DFT results

| formula | symmetry | system | theory | result |
|---|---|---|---|---|
| D019 Fe3Sn | - | -1% [1-100] uniaxial strain | PBEsol+DMFT | highest long-lived on-site d-electron moment in the paramagnetic (PM) phase 1.922 Bohr magnetons; highest instantaneous on-site magnetic moment of the d electrons 2.396 Bohr magnetons |
| MoSe2 | P-6m2 | - | PBEsol+DMFT | highest long-lived on-site d-electron moment in the paramagnetic (PM) phase 0.018 Bohr magnetons; highest instantaneous on-site magnetic moment of the d electrons 1.756 Bohr magnetons |
| CrRhPd6 | P4/mmm | - | PBEsol+DMFT | highest long-lived on-site d-electron moment in the paramagnetic (PM) phase 4.150 Bohr magnetons; highest instantaneous on-site magnetic moment of the d electrons 4.272 Bohr magnetons |
| Ti6Ga2C | Fm-3m | - | PBEsol+DMFT | highest long-lived on-site d-electron moment in the paramagnetic (PM) phase 0.254 Bohr magnetons; highest instantaneous on-site magnetic moment of the d electrons 1.631 Bohr magnetons; quasiparticle mass enhancement 1.232 |
| V2CoNi2Si4 | P3m1 | - | PBEsol+DMFT | highest long-lived on-site d-electron moment in the paramagnetic (PM) phase 0.901 Bohr magnetons; highest instantaneous on-site magnetic moment of the d electrons 2.117 Bohr magnetons; quasiparticle mass enhancement 1.650 |
| Pb2Fe2OS2F2 | I4/mmm | under 2 GPa | PBEsol+DMFT | highest long-lived on-site d-electron moment in the paramagnetic (PM) phase 3.767 Bohr magnetons; highest instantaneous on-site magnetic moment of the d electrons 3.802 Bohr magnetons |
| TiTaNbC3 | P-3m1 | - | PBEsol+DMFT | highest long-lived on-site d-electron moment in the paramagnetic (PM) phase 0.049 Bohr magnetons; highest instantaneous on-site magnetic moment of the d electrons 1.652 Bohr magnetons; quasiparticle mass enhancement 1.043 |
| Ca3Fe2O5I2 | I4/mmm | - | PBEsol+DMFT | highest long-lived on-site d-electron moment in the paramagnetic (PM) phase 4.619 Bohr magnetons; highest instantaneous on-site magnetic moment of the d electrons 4.654 Bohr magnetons |
| MnRh2Si | Fm-3m | - | PBEsol+DMFT | highest long-lived on-site d-electron moment in the paramagnetic (PM) phase 3.855 Bohr magnetons; highest instantaneous on-site magnetic moment of the d electrons 3.965 Bohr magnetons |
| B2 VRu | Pm-3m | Fe substituting for V, 6.25% Fe | PBEsol+DMFT | highest long-lived on-site d-electron moment in the paramagnetic (PM) phase 2.406 Bohr magnetons; highest instantaneous on-site magnetic moment of the d electrons 2.679 Bohr magnetons |
| Sc4FeZn | P4/mmm | - | PBEsol+DMFT | highest long-lived on-site d-electron moment in the paramagnetic (PM) phase 0.256 Bohr magnetons; highest instantaneous on-site magnetic moment of the d electrons 1.656 Bohr magnetons; quasiparticle mass enhancement 1.069 |
| HfZr2Ni4Ge4 | Immm | uniaxially strained by +1% along [100], zero transverse strain | PBEsol+DMFT | highest long-lived on-site d-electron moment in the paramagnetic (PM) phase 0.063 Bohr magnetons; highest instantaneous on-site magnetic moment of the d electrons 1.002 Bohr magnetons; quasiparticle mass enhancement 1.203 |